DFT results

compound  space group  functional  result
orthorhombic SiSn  Pmm2  PET-OMat-S (machine-learned potential)  unit-cell volume 222.7 Å³; number of formula units Z 4
monoclinic FeMn2  C2/m  MEAM (force field)  unit-cell volume 146.2 Å³; number of atoms in the cell 12
InAlGa2Se6  Cm  MACE-MPA-0+D3(BJ) (machine-learned potential)  unit-cell volume 469.7 Å³; number of formula units Z 2
cubic ReYbBa2O6  Fm-3m  DFT-r2SCAN  unit-cell volume (Z = 4) 581.2 Å³; volume per atom 14.53 Å³
Co2FeCd  Fm-3m  revPBE  unit-cell volume 216.9 Å³; number of formula units Z 4
triclinic C22H30CdCl2N10O6S2  P-1  r²SCAN+rVV10  unit-cell volume (Z = 1) 743.9 Å³
rhombohedral Cu3NiCo3  R3m  DFT-PBEsol  unit-cell volume (hexagonal axes, Z = 3) 226.4 Å³
Zr2Ti2Si3  C2/m  DFT-r2SCAN  unit-cell volume 238.0 Å³; number of formula units Z 2; volume per atom 17.00 Å³
tetragonal InWHf2  P4/mmm  HISS  unit-cell volume 79.76 Å³; number of formula units Z 1
Rb2Mo6Se3S3  P-6  r²SCAN+rVV10  unit-cell volume (14 atoms) 320.0 Å³; volume per atom 22.86 Å³
Ag6SbAsO8  P23  SCAN  unit-cell volume (Z = 1) 237.1 Å³
cubic Rh2Lu2O7  Fd-3m  DFT-r2SCAN  unit-cell volume 1004 Å³; number of formula units Z 8
monoclinic ordered MoSe0.5S1.5  Pm  r²SCAN+D3(BJ)  unit-cell volume (6 atoms) 110.8 Å³
monoclinic Ga2InBAs4  Cm  DFT-r2SCAN  unit-cell volume (16 atoms) 346.5 Å³
La2PdGa3  Fmmm  PET-OMat-S (machine-learned potential)  unit-cell volume (Z = 8) 1138 Å³
rhombohedral Ga6InP7  R3m  MACE-MPA-0 (machine-learned potential)  unit-cell volume (hexagonal axes, Z = 3) 911.7 Å³
tetragonal K4TeO5  I4  DFT-r2SCAN  unit-cell volume (20 atoms) 357.2 Å³; volume per atom 17.86 Å³
monoclinic BaZn2As2O8  P21/c  DFT-r2SCAN  unit-cell volume 832.5 Å³; number of atoms in the cell 52
monoclinic Ga2Al2In4S3Se5  Pm  r²SCAN+rVV10  unit-cell volume 416.3 Å³; number of atoms in the cell 16
Zn4SSe2Te  Amm2  PET-OMAD-S (machine-learned potential)  unit-cell volume 366.8 Å³; number of formula units Z 2; volume per atom 22.92 Å³
hexagonal TaSnS2  P63/mmc  DFT-r2SCAN  unit-cell volume 168.2 Å³; number of formula units Z 2
tetragonal Hg4BeTe5  I-4  PET-OMat-S (machine-learned potential)  unit-cell volume 668.6 Å³; number of formula units Z 2
cubic perovskite RbPbCl3  Pm-3m  DFT-r2SCAN  unit-cell volume 180.7 Å³; number of formula units Z 1
monoclinic ordered Zr0.8Ti0.2Se  C2/m  mBEEF  unit-cell volume 429.2 Å³; number of atoms in the cell 20; volume per atom 21.46 Å³
Zn8Ta15WN32  Cm  DFT-r2SCAN  unit-cell volume (Z = 2) 1331 Å³
wurtzite GaN  P63mc  DFT-HSE06  unit-cell volume (Z = 2) 45.48 Å³; volume per atom 11.37 Å³
B2 AlRu  Pm-3m  WC  unit-cell volume 26.74 Å³; number of atoms in the cell 2
tetragonal AuCuSr4As2  P4/mmm  DFT-PBEsol  unit-cell volume (Z = 1) 209.8 Å³; volume per atom 26.23 Å³
rhombohedral PdCaF6  R-3  DFT-PBEsol  unit-cell volume (hexagonal axes) 343.8 Å³; number of atoms in the cell 24
ScCuAu3Sn  R3m  GAM  unit-cell volume (hexagonal axes) 354.3 Å³; number of formula units Z 3
trigonal HfSi2C3  P3m1  DFT-PBE  unit-cell volume (Z = 1) 77.30 Å³; volume per atom 12.88 Å³
tetragonal GaRu3Ti4  P4/mmm  DFT-r2SCAN  unit-cell volume 117.3 Å³; number of formula units Z 1